zinc-blende ZnSe (F-43m), at 300 K by r²SCAN -> lattice thermal conductivity 20 W/(m K), isotopically pure lattice thermal conductivity 21 W/(m K), lattice thermal conductivity in 100 nm grains 8.8 W/(m K), lattice thermal diffusivity 11 mm²/s, isochoric heat capacity 1.73 MJ/(m³ K), heat capacity weighted anharmonic linewidth percent of frequency 0.96; vs observed: thermal conductivity = 0.19 W/(cm K) (298 K)
AgCu<sub>2</sub>PSe<sub>4</sub> (I-42m), Cu monovacancy (V<sub>Cu</sub>) by HSE -> transition level above valence band (0/-1) 0.04 eV, transition level below conduction band (0/-1) 1.21 eV
BaSrB12O8N8 (C2), temperature: 300 by r²SCAN -> share of the heat-carrying phonons' scattering that is by four-phonon collisions at 300 K by the Boltzmann equation in r2SCAN 20.3 %, free path beyond which half of the heat is carried at 300 K by the Boltzmann equation in r2SCAN 9.1 nm
TiTa<sub>2</sub>WN<sub>4</sub> (P3m1) by PBEsol+DMFT -> largest lasting moment of a d shell in the paramagnet 0.120 μB, largest instantaneous moment of a d shell 1.448 μB, mass enhancement of the quasiparticles 1.116
ZrTi<sub>3</sub>O<sub>8</sub> (P2) by r²SCANh (remark: without LO-TO splitting) -> top optical phonon 824 cm-1
CaVF<sub>7</sub> (P2<sub>1</sub>/m) by HSE -> computed least direct gap 4.42 eV, computed band gap with spin-orbit coupling 4.42 eV
C20H18CoN6O10 (P-1) by r²SCAN+rVV10 -> electrons per atom (filled shells, N 2p) 3.5, band centre from the valence band top (filled shells, N 2p) -5.64 eV, electrons per atom (filled shells, H 1s) 0.6, band centre from the valence band top (filled shells, H 1s) -7.68 eV
Ba<sub>3</sub>Ga<sub>3</sub>Si (Imm2) by r²SCAN -> net moment 0.05 μB/atom
Sc4As2S3 (P-1) by r²SCAN+rVV10 -> density 3.74 g/cm³, energy above competing phases 27 meV/atom, cohesive energy 5.50 eV/atom, states at Fermi level 0.04 per eV per atom
Ra(XeF2)5(AsF6)2 (Fmmm) by r²SCAN -> computed band gap 3.35 eV
Rb<sub>2</sub>Li<sub>2</sub>RhO<sub>4</sub> (C2/m) by HSE -> computed band gap 1.61 eV
Ba<sub>2</sub>Ca<sub>2</sub>BiSbS (I4mm) by r²SCAN and r²SCAN+rVV10 -> electronic permittivity 8.87, ionic permittivity 15.3, refractive index 2.98, birefringence 0.220, reflectance below the gap 0.247, electronic polarisability 42.9 Å³ per formula unit